Compound & Symmetry & Functional & Energy of formation [eV/atom] \\
\hline
tetragonal YTaPt6 & P4/mmm, No. 123 & DFT (r2SCAN) & -0.92 \\
cubic MnNiIrAl & F-43m, No. 216 & DFT (r2SCAN) & -0.65 \\
triclinic BiGaO2 & P1, No. 1 & r2SCAN+rVV10 & -1.56 \\
monoclinic Ta2RuPd6 & C2/m, No. 12 & DFT (r2SCAN) & -0.35 \\